DFT results

Formula, Symmetry, System, Functional, Remark, Binding energy Eb of the defect pair (negative for attraction) [eV]
La3Y6In9Bi2Te16, "P1, no. 1", close pair, PET-OMat-S (machine-learned potential), -, 0.135
Sr3Ca5LuAs6, "C2/m, no. 12", close pair, r²SCAN, doubtful, -0.190
Ba3CaRu2O8Cl, "P1, no. 1", far pair, HSE, doubtful: it includes the strain energy of another functional's geometry, -5.839
Ga5SiP2As3Sb, "P1, no. 1", close pair, optB88-vdW, doubtful: it includes the strain energy of another functional's geometry, 0.026